Computed values

## half-Heusler ZrRhBi, biaxially strained by -1% in the (001) plane
GGA-PBEsol results
lowest q = 0 optical phonon frequency ν_opt (minus sign if imaginary): 158.0 1/cm

## CaCo₂Ge₂ in No. 139
HSEsol results
lowest q = 0 optical phonon frequency ν_opt (minus sign if imaginary): 168.1 1/cm

## Sn2C3Si3 in Cmm2
HSE results
lowest q = 0 optical phonon frequency ν_opt (minus sign if imaginary): -147.8 1/cm

## NbRh in No. 123
DFT-LDA results
lowest q = 0 optical phonon frequency ν_opt (minus sign if imaginary): 161.7 1/cm

## Hf₃C₂F in No. 164
GGA-PBEsol results
lowest q = 0 optical phonon frequency ν_opt (minus sign if imaginary): 41.97 1/cm

## RbK₂ReO₄ in No. 82, +1.6% biaxial (001) strain at constant perpendicular cell length
r²SCAN results
lowest q = 0 optical phonon frequency ν_opt (minus sign if imaginary): 79.01 1/cm

## Na₃Sr₃AsSb₂ in No. 189, 1.5 GPa
PET-OMat-S (machine-learned potential) results
lowest q = 0 optical phonon frequency ν_opt (minus sign if imaginary): 86.23 1/cm

## SnC in No. 44
PET-MAD-S 1.6 (machine-learned potential) results
lowest q = 0 optical phonon frequency ν_opt (minus sign if imaginary): 116.9 1/cm

## 1T-PdSe2 in P-3m1
DFT-LDA results
lowest q = 0 optical phonon frequency ν_opt (minus sign if imaginary): 115.7 1/cm

## In5Ga2P5As2 in R3m, -1.5% biaxial strain in the (0001) plane
PET-MAD-S 1.6 (machine-learned potential) results
lowest q = 0 optical phonon frequency ν_opt (minus sign if imaginary): 30.12 1/cm

## tetragonal FeSi₂
HSE results
lowest q = 0 optical phonon frequency ν_opt (minus sign if imaginary): 231.5 1/cm

## ordered ZnGa₀.₅Al₁.₅O₄ in No. 166, biaxially strained by -1.2% in the (0001) plane
r²SCAN results
lowest q = 0 optical phonon frequency ν_opt (minus sign if imaginary): 188.8 1/cm
orientation-averaged phonon thermal conductivity at room temperature: 29.87 W/m·K
lattice thermal conductivity perpendicular to the c axis at room temperature: 29.27 W/m·K
lattice contribution to the c-axis thermal conductivity at room temperature: 31.07 W/m·K
isotropic average of the lattice thermal conductivity tensor at room temperature in the absence of isotopic disorder: 30.65 W/m·K